Computed values

| formula | symmetry | method | result |
|---|---|---|---|
| Br2NbP2Sc | Pm | PBE+D3(BJ) | unit cell volume 136.2 Å³; number of formula units Z 1 |
| BLaN2 | R-3m | r2SCAN+rVV10 | unit-cell volume (hexagonal axes, 12 atoms) 199.9 Å³; volume per atom 16.66 Å³ |